Calculated properties

Formula; Symmetry; System; Method; Remark; Result
Ba2CoGe2O7; No. 113; (101) slab, terminated by O (out of GeO) over Ba, 2 O, Ge (out of GeO) and CoO, from the bulk band edges; r2SCAN+U; -; surface electron affinity 1.78 eV
LuSi2TaO8; I-4; -; HSE06+BSE; doubtful; "binding energy of the lowest direct exciton 0.945 eV; energy of the lowest bright exciton 4.222 eV; refractive index at 589 nm with excitons 2.145"
MgNiO3; No. 148; -; DFT (LDA); doubtful; mean electron effective mass 4.20 m_e
AuGaSn; No. 216; -; DFT (r2SCAN); metallic, and in good metals electrons carry most of the heat; "electronic thermal conductivity by Wiedemann Franz at 300 K 45 W/(m K); bulk over shear modulus 5.73; longitudinal sound speed 3.18 km/s; transverse sound speed 1.20 km/s; mean sound speed 1.36 km/s; Debye temperature 144 K; minimum lattice thermal conductivity 0.39 W/(m K)"
AgScF4; P21/c; -; DFT (r2SCAN); -; distance to the next valence band 0.20 eV
K2ThI2Br4; I4/mmm; -; r2SCAN+rVV10; -; mean electron effective mass 7.30 m_e
Mo5GeB2; No. 140; -; DFT (r2SCAN); -; "interband ε2 (3 eV) 14; interband ε2 (5 eV) 13"
Ba2Ag4Zn3In; P-4m2; -; DFT (r2SCAN); -; "quadrupole coupling size (In) 87.2 MHz; highest NQR line (In) 14.5 MHz"
CrThS3; No. 62; -; hybrid DFT (HSE06); -; "calculated least direct gap 2.17 eV; calculated band gap with spin-orbit coupling 2.00 eV"
TmPtSn; No. 189; -; DFT (r2SCAN); -; states at Fermi level with spin-orbit coupling 0.29 per eV per atom
LaAsF; No. 64; -; DFT (r2SCAN); -; net magnetic moment 0.00 μB/atom
NiSn2; No. 225; (111) slab, spin polarisation off; DFT (r2SCAN); -; surface energy 0.65 J/m2